First-principles data

We ran r²SCAN on ordered In0.25Ga0.5Al0.25As (Amm2) and found that its density is 4.991 g/cm³, its mean distance to the nearest neighbour is 2.476 Å, its lattice constant a is 4.086 Å, its lattice constant b is 8.170 Å, its lattice constant c is 11.58 Å and its mean distance from the As site to its 4 nearest neighbours is 2.505 Å.
When perovskite Ti3AlC is calculated with r²SCAN, the density is 4.19 g/cm³, the energy above competing phases is -10 meV/atom, the cohesive energy is 5.72 eV/atom and the states at Fermi level is 0.53 per eV per atom.
We ran r²SCAN+D3(BJ) on ordered HfSe1.25S0.75 (Pm) and found that its density is 6.806 g/cm³, its mean distance to the nearest neighbour is 2.592 Å, its lattice constant a is 6.411 Å, its lattice constant b is 3.711 Å, its lattice constant c is 12.56 Å and its β of the conventional cell is 100.3 °.
We ran r²SCAN on the Ir-In-Ga compound Ir2InGa2 (P4/nmm) and found that its density is 12.38 g/cm³, its energy above competing phases is 170 meV/atom, its cohesive energy is 4.71 eV/atom and its states at Fermi level is 0.46 per eV per atom.
We ran r²SCAN on Ba2HFI2 (P21/m) (2 + 2 superlattice) and found that its density is 5.203 g/cm³, its mean distance to the nearest neighbour is 2.986 Å, its lattice constant a is 7.896 Å, its lattice constant b is 4.706 Å, its lattice constant c is 9.422 Å and its β of the conventional cell is 90.03 °.
We ran r²SCAN on Li3(N2H4)(BH4)3 (P2_1) and found that its density is 0.82 g/cm³.
We ran r²SCAN on yttrium germanide (Y8Ge) (P-62m) and found that its density is 4.65 g/cm³, its cohesive energy is 4.31 eV/atom and its states at Fermi level is 0.707 per eV per atom.
When amorphous Ge15Te85 is calculated with r²SCAN+rVV10 (remark: a learned potential made the glass), the density is 5.55 g/cm³.